Simulation summary

r2SCAN predicts that a neutral V_Ag center in Sc-Pd-Ag compound ScPd2Ag (space group P4/mmm) (Ag-rich conditions) has an unrelaxed defect formation energy of 1.12 eV and a net magnetic moment change Δμ of 0.0 μ_B.

r2SCAN+rVV10 gives a neutral V_Se center in ordered MoSe1.5S0.5 (space group P3m1) (under Se-rich growth conditions, 1a site at x = 0, y = 0, z = 0.62) an unrelaxed defect formation energy of 3.12 eV and a net magnetic moment change Δμ of 0.0 μ_B.

r2SCAN predicts that a neutral V_Cd center in cadmium oxide CdO (space group Pm-3m) (Cd-rich conditions) (remark: Another defect let the crystal relax to a form that is 137 meV per atom lower, so the crystal is unstable at 0 K, and these numbers are for the undistorted form) has an unrelaxed defect formation energy of 3.93 eV.

r2SCAN gives a neutral V_In center in thortveitite-type In2Ge2O7 (In-rich conditions) an unrelaxed defect formation energy of 11.42 eV and a net magnetic moment change Δμ of 1 μ_B.

r2SCAN predicts that a neutral V_N center in MgGa2SiN4 (space group I-42m) (N-rich conditions) has an unrelaxed defect formation energy of 5.03 eV and a net magnetic moment change Δμ of 1 μ_B.

r2SCAN predicts that a neutral Nb vacancy in TaNb15 (space group Cmmm) (site 2c at 0.5 0 0.5, Nb-rich) has an unrelaxed defect formation energy of 3.07 eV and a net magnetic moment change Δμ of 0.0 μ_B.